Calculated properties

| compound | symmetry | method | electronic heat capacity coefficient γ [mJ/(mol K²)] |
|---|---|---|---|
| Ti3P | #223 | PBEsol+DMFT | 17.316 |